First-principles data

[LDA] Ag-Cu-Al compound AgCuAl (F-43m, cubic): cell volume V = 191.4 Å³, number of formula units Z = 4
[r2SCAN+rVV10] thallium calcium neptunium sulfide (Tl2CaNpS4) (P2/m, monoclinic): cell volume V = 209.9 Å³, number of atoms in the cell = 8